{"formula": "Zr2In", "sg": "I4/mmm", "xc": "HSEsol", "calculated electronic band gap [eV]": 0.00}
{"formula": "C20H19ClN2O", "sg": "P1", "xc": "r2SCAN + spin-orbit coupling", "valence-band spin-splitting energy [meV]": 21, "spin-splitting energy ΔE (CB) [meV]": 0.00}